## NdCuSb2 (P4/nmm)
DFT (r2SCAN) results
conventional cell volume: 193.0 Å³
number of atoms in the cell: 8
volume per atom: 24.12 Å³

## V2MnRu2Ir (#139)
PET-OMat-S (machine-learned potential) results
remark: not the ground state
conventional cell volume: 333.5 Å³
number of atoms in the cell: 24

## HgZnSeTe (#160)
vdW-DF-cx results
conventional cell volume (hexagonal axes): 352.1 Å³
number of formula units Z: 3

## FeRhIrGa (F-43m)
DFT (r2SCAN) results
conventional cell volume (Z = 4): 217.0 Å³
volume per atom: 13.56 Å³

## VRe4N3 (#194)
DFT (r2SCAN) results
conventional cell volume: 172.3 Å³
number of formula units Z: 2

## Hf2IrN2 (I4/mmm)
DFT (r2SCAN) results
conventional cell volume: 123.0 Å³
number of formula units Z: 2

## PbMgCl6 (#149)
r2SCAN+rVV10 results
conventional cell volume: 210.1 Å³
number of atoms in the cell: 8

## InSb
DFT (PBE) results
conventional cell volume (8 atoms): 292.1 Å³